[r2SCAN] 4H-SiC, Sc on the Si site complexed with As on the Si site: relative energy of the most stable configuration found at 4.36 Å separation (q = 0, closest pair set to zero) = 0.06 eV